{"formula": "Fd-3m YIr2(111) on P-3m1 ZrTe2(0001)", "xc": "r2SCAN+rVV10", "ideal work of separation [J/m²]": 1.84, "shortest distance across the interface [Å]": 2.47}
{"formula": "P6422 TaSi2(10-10) on P4/nmm Bi2OS2(001)", "xc": "r2SCAN+rVV10", "remark": "this method failed a lab check: work of separation", "ideal work of separation [J/m²]": 1.36}
{"formula": "F-43m AlAs(110) on F-43m SiGe(110)", "xc": "r2SCAN+rVV10", "work of separation W_sep [J/m²]": 2.37, "minimum film–substrate interatomic distance [Å]": 2.38, "interfacial dipole [eV]": -0.43}
{"formula": "C2221 Y3TaO7(100) on Cmc21 Y3GaO6(110)", "xc": "r2SCAN+rVV10", "ideal work of separation [J/m²]": 1.86, "shortest distance across the interface [Å]": 2.25, "interfacial dipole [eV]": 0.11}
{"formula": "WN(10-10) on RhTe(10-10)", "xc": "r2SCAN+rVV10", "ideal work of separation [J/m²]": 0.530, "shortest distance across the interface [Å]": 3.01, "work function difference (WN minus RhTe) [eV]": 0.481}
{"formula": "Rh(100) on LaSe(100)", "xc": "r2SCAN+rVV10", "ideal work of separation [J/m²]": 3.01, "shortest distance across the interface [Å]": 2.56, "work function difference (Rh minus LaSe) [eV]": 2.92}
{"formula": "Hf3Al3C5(0001) on α-W(110), coincidence cell 2", "xc": "r2SCAN+rVV10", "ideal work of separation [J/m²]": 3.49, "shortest distance across the interface [Å]": 2.59, "work function difference (Hf3Al3C5 minus W) [eV]": -2.11}
{"formula": "RhSi(111) on Bi2O2Se(112)", "xc": "r2SCAN+rVV10", "remark": "this method failed a lab check: work of separation", "ideal work of separation [J/m²]": 1.69}
{"formula": "hexagonal Co(0001) on PtCoO2(0001)", "xc": "r2SCAN+rVV10", "ideal work of separation [J/m²]": 5.75, "shortest distance across the interface [Å]": 2.39, "work function difference (Co minus PtCoO2) [eV]": -0.0839}
{"formula": "CsF(100) on Si(110), coincidence cell 2", "xc": "r2SCAN+rVV10", "ideal work of separation [J/m²]": 0.299, "shortest distance across the interface [Å]": 1.71, "interfacial dipole [eV]": -1.93}
{"formula": "RuO2(101) on MoSe2(0001)", "xc": "r2SCAN+rVV10", "remark": "this method failed a lab check: work of separation", "ideal work of separation [J/m²]": 0.37}
{"formula": "Pbam Ru5Si3(100) on Pnma IrSi(101)", "xc": "r2SCAN+rVV10", "ideal work of separation [J/m²]": 4.16, "shortest distance across the interface [Å]": 2.27, "work function difference (Ru5Si3 minus IrSi) [eV]": -0.473}